DFT results

According to r²SCAN, a CoTi/HfO2 stack (remark: a learned potential made the glass; this method failed a lab check: effective work function on HfO₂) has an eWF of 3.68 eV.
According to r²SCAN, a NbPt/HfSiO4 stack (remark: a learned potential made the glass; this method failed a lab check: effective work function on HfO₂) has an eWF of 4.25 eV.
According to r²SCAN, a crystalline HfNbN2/HfSiO4 stack, with 4.5 O/nm² at the interface (remark: a learned potential made the glass; this method failed its lab check) has an eWF of 4.678 eV.
At the r²SCAN level, a crystalline NbW/Al2O3 stack, with 4.5 O/nm² at the interface (remark: a learned potential made the glass; this method failed its lab check) shows an eWF of 4.251 eV.
At the r²SCAN level, crystalline Zr3TiN4 on amorphous HfO2 with 4.5 O/nm² between them (remark: a learned potential made the glass; this method failed its lab check) shows an eWF of 4.349 eV.
According to r²SCAN, a crystalline VW/HfO2 stack, with 4.5 O/nm² at the interface (remark: a learned potential made the glass; this method failed its lab check) has an eWF of 4.083 eV.
At the r²SCAN level, a largely disordered Y3Nb/ZrO2 stack, with 4.5 O/nm² at the interface (remark: a learned potential made the glass; this method failed its lab check) shows an eWF of 3.478 eV.
According to r²SCAN, a Ti3Fe/ZrO2 stack (remark: a learned potential made the glass; this method failed a lab check: effective work function on HfO₂) has an eWF of 3.727 eV.
At the r²SCAN level, an AgTi/HfO2 stack (remark: a learned potential made the glass; this method failed a lab check: effective work function on HfO₂) shows an eWF of 3.599 eV.
According to r²SCAN, a Pd3Lu/SiO2 stack (remark: a learned potential made the glass) has an eWF of 4.14 eV, a work function of the metal surface exposed by separating the interface of 3.95 eV and a W_sep (unrelaxed) of 0.984 J/m^2.
At the r²SCAN level, a crystalline PtRh/Al2O3 stack, with 7 O/nm² at the interface (remark: a learned potential made the glass; this method failed its lab check) shows an eWF of 6.756 eV.
According to r²SCAN, an IrTc/HfO2 stack (remark: a learned potential made the glass; this method failed a lab check: effective work function on HfO₂) has an eWF of 4.451 eV.
According to r²SCAN, Nb3Mg on amorphous Al2O3 (remark: a learned potential made the glass; this method failed a lab check: effective work function on HfO₂) has an eWF of 3.617 eV.
At the r²SCAN level, a crystalline Hf3AlC4/Al2O3 stack, with 7 O/nm² at the interface (remark: a learned potential made the glass; this method failed its lab check) shows an eWF of 3.968 eV.
According to r²SCAN, a largely disordered Pb3Al/ZrO2 stack, with 7 O/nm² at the interface (remark: a learned potential made the glass; this method failed its lab check) has an eWF of 4.510 eV.
According to r²SCAN, a GaRu/HfO2 stack (remark: a learned potential made the glass; this method failed a lab check: effective work function on HfO₂) has an eWF of 3.965 eV.
According to r²SCAN, a crystalline NbAlC2/HfSiO4 stack (remark: a learned potential made the glass; this method failed its lab check) has an eWF of 3.830 eV.
At the r²SCAN level, a crystalline Hf3YC4/Al2O3 stack, with 7 O/nm² at the interface (remark: a learned potential made the glass; this method failed its lab check) shows an eWF of 4.122 eV.
According to r²SCAN, a crystalline Nb3ScN4/ZrO2 stack, with 7 O/nm² at the interface (remark: a learned potential made the glass; this method failed its lab check) has an eWF of 4.704 eV.
At the r²SCAN level, Hf3Mg on amorphous ZrO2 (remark: a learned potential made the glass; this method failed a lab check: effective work function on HfO₂) shows an eWF of 3.626 eV.
At the r²SCAN level, a FeIr/Al2O3 stack (remark: a learned potential made the glass; this method failed a lab check: effective work function on HfO₂) shows an eWF of 4.79 eV.